matlockite-type SrClF [P4/nmm] by r²SCAN, quasi-harmonic to first order, at constant pressure => heat capacity at constant pressure at room temperature (r2SCAN) 72.0 J/(mol K)
PtMgNd2O6 [P2_1/c] by r²SCAN, quasi-harmonic to first order, at constant pressure, with the electrons' part, if any => heat capacity at constant pressure at room temperature (r2SCAN) 198 J/(mol K)
ErGa2 [P6/mmm] by r²SCAN, quasi-harmonic to first order, at constant pressure, with the electrons' part, if any => heat capacity at constant pressure at room temperature (r2SCAN) 73.5 J/(mol K)
Cd2Ag4Sr [I4/mmm] by r²SCAN, quasi-harmonic to first order, at constant pressure, with the electrons' part, if any => heat capacity at constant pressure at room temperature (r2SCAN) 181.3 J/(mol K)
RhTeBr [Pnma] by r²SCAN, quasi-harmonic to first order, at constant pressure, with the electrons' part, if any => heat capacity at constant pressure at room temperature (r2SCAN) 73.2 J/(mol K)
ZrCaN2 [R-3m] by r²SCAN, quasi-harmonic to first order, at constant pressure, with the electrons' part, if any => heat capacity at constant pressure at room temperature (r2SCAN) 80.8 J/(mol K)
fluorite-type NbH2 [Fm-3m] by r²SCAN, quasi-harmonic to first order, at constant pressure => heat capacity at constant pressure at room temperature (r2SCAN) 30.3 J/(mol K)
VO [Pmmn] by r²SCAN, quasi-harmonic to first order, at constant pressure, with the electrons' part, if any => heat capacity at constant pressure at room temperature (r2SCAN) 39.8 J/(mol K) [expt.: VO (Fm-3m): heat capacity 10.86 cal/(mol K) (298 K)]
LuO2H [Pmn2_1] by r²SCAN+D4, quasi-harmonic to first order, at constant pressure, with the electrons' part, if any => heat capacity at constant pressure at room temperature (r2SCAN) 65.2 J/(mol K)
CdNa2SiSe4 [I-42m] by r²SCAN+rVV10, quasi-harmonic to first order, at constant pressure => heat capacity at constant pressure at room temperature (r2SCAN) 194.4 J/(mol K)
AgLaO2 [R-3m] by r²SCAN, quasi-harmonic to first order, at constant pressure => heat capacity at constant pressure at room temperature (r2SCAN) 86.4 J/(mol K)
filled skutterudite Fe4ThP12 by r²SCAN, quasi-harmonic to first order, at constant pressure, with the electrons' part, if any => heat capacity at constant pressure at room temperature (r2SCAN) 352 J/(mol K)
ReAlSi [I4mm] by r²SCAN, quasi-harmonic to first order, at constant pressure, with the electrons' part, if any => heat capacity at constant pressure at room temperature (r2SCAN) 64.2 J/(mol K)
SnIrMg [F-43m] by r²SCAN, quasi-harmonic to first order, at constant pressure, with the electrons' part, if any => heat capacity at constant pressure at room temperature (r2SCAN) 72.6 J/(mol K)
NpS2 [Fm-3m] by r²SCAN, quasi-harmonic to first order, at constant pressure => heat capacity at constant pressure at room temperature (r2SCAN) 71.1 J/(mol K)
Zr2BN [Cmcm] by r²SCAN, quasi-harmonic to first order, at constant pressure => heat capacity at constant pressure at room temperature (r2SCAN) 78.4 J/(mol K)
Cs2ReCl6 [Fm-3m] by r²SCAN+rVV10, quasi-harmonic to first order, at constant pressure => heat capacity at constant pressure at room temperature (r2SCAN) 222.3 J/(mol K)
LaKO2 [R-3m] by r²SCAN, quasi-harmonic to first order, at constant pressure => heat capacity at constant pressure at room temperature (r2SCAN) 91.6 J/(mol K)
Ga2Pt3Dy [P6_3/mmc] by r²SCAN, quasi-harmonic to first order, at constant pressure, with the electrons' part, if any => heat capacity at constant pressure at room temperature (r2SCAN) 149.4 J/(mol K)
Pt2AlSbO8 [Imm2] by r²SCAN, quasi-harmonic to first order, at constant pressure, with the electrons' part, if any => heat capacity at constant pressure at room temperature (r2SCAN) 209 J/(mol K)
trigonal ZrLi2F6 by r²SCAN+rVV10, quasi-harmonic to first order, at constant pressure => heat capacity at constant pressure at room temperature (r2SCAN) 189.9 J/(mol K)
CrHo2O6 [P2_1/m] by r²SCAN, quasi-harmonic to first order, at constant pressure, with the electrons' part, if any => heat capacity at constant pressure at room temperature (r2SCAN) 169.2 J/(mol K)
Ni2Si3P5 [Imm2] by r²SCAN, quasi-harmonic to first order, at constant pressure, with the electrons' part, if any => heat capacity at constant pressure at room temperature (r2SCAN) 210 J/(mol K)
tetragonal Cu2S by r²SCAN, quasi-harmonic to first order, at constant pressure, with the electrons' part, if any => heat capacity at constant pressure at room temperature (r2SCAN) 72.6 J/(mol K) [expt.: Cu2S (phase not stated): heat capacity 18.24 cal/(mol K) (298 K)]